{"formula": "Sr5(AsO4)3Cl", "sg": "P63/m", "xc": "r2SCAN", "average electron effective mass [mₑ]": 0.46}